Simulation summary

Q: What does hybrid DFT (HSE06) give for Na3Pb2US6 (C2/m)?
A: The calculated band gap is 2.24 eV.

Task: estimate the hybrid DFT (HSE06) result for Cs6Br2Cl3F (C2/m).
Answer: calculated band gap 5.80 eV